Calculated properties

[AM05] TiAl (P-6m2) (remark: doubtful): magnetic moment = 0.00 μB per formula unit
[rSCAN] Pt2VSe4Te2 (#12) (remark: another spin order may be lower): magnetic moment = 1.77 μB per formula unit
[r2SCAN+rVV10] N2O2B3F11 (#5): magnetic moment = 0.00 μB per formula unit
[BEEF-vdW] cadmium ferrite (CdFe2O4) (remark: in its own antiferromagnetic order): magnetic moment = 0.00 μB per formula unit
[DFT (r2SCAN)] BaRhCu2 intermetallic (#160): magnetic moment = 0.00 μB per formula unit
[r2SCAN+rVV10] vacancy-ordered double perovskite rubidium hexachlorohafnate: magnetic moment = 0.00 μB per formula unit
[r2SCAN+rVV10] GaP3N6 (#2): magnetic moment = 0.00 μB per formula unit
[r2SCAN+rVV10] CaMgP2Se6 (R3): magnetic moment = 0.00 μB per formula unit
[hybrid DFT (HSE06)] FeKO6Cl (#149) (remark: another spin order may be lower): magnetic moment = 2.00 μB per formula unit
[DFT (r2SCAN)] calcium ruthenium oxide Ca2RuO5 (#5) (remark: the magnetic order is undecided): magnetic moment = 0.00 μB per formula unit
[DFT (r2SCAN)] Zr2Tl2B (P-3m1): magnetic moment = 0.00 μB per formula unit
[r2SCAN+U] magnesium dimolybdate (MgMo2O7) (#14): magnetic moment = 0.00 μB per formula unit
[DFT (r2SCAN)] dysprosium cobalt germanide DyCo2Ge2 (#139) (remark: 4f moments left out): magnetic moment = 0.00 μB per formula unit
[PBE+U] Gd3Ir6In5 (Immm) (remark: another spin order may be lower): magnetic moment = 21.66 μB per formula unit
[DFT (PBE)] CrMn22B3C3 (R3m) (remark: another spin order may be lower): magnetic moment = 14.91 μB per formula unit
[r2SCAN+D4] lanthanum iridium chloride La4Ir2Cl (#166): magnetic moment = 0.00 μB per formula unit
[DFT (r2SCAN)] ScOs2O6 (C2/m) (remark: the magnetic order is undecided): magnetic moment = 0.00 μB per formula unit
[SCAN] kosmochlor (CrNaSi2O6): magnetic moment = 3.0 μB per formula unit
[optB86b-vdW] ScLuO2I2 (#28): magnetic moment = 0.00 μB per formula unit
[r2SCAN+U] neodymium manganese oxide NdMnO4 (#141) (remark: 4f moments left out): magnetic moment = 0.00 μB per formula unit
[r2SCAN+U] yttrium iron scandium oxide YFeSc2O6 (#62) (remark: the magnetic order is undecided): magnetic moment = 0.00 μB per formula unit
[DFT (r2SCAN)] ZrZnPb (P63/mmc): magnetic moment = 0.00 μB per formula unit
[DFT (r2SCAN)] manganese nickel gallium antimonide MnNi12Ga2Sb (#139): magnetic moment = 7.97 μB per formula unit
[hybrid DFT (HSE06)] dilanthanum triselenide (La2Se3) (#167): magnetic moment = 0.00 μB per formula unit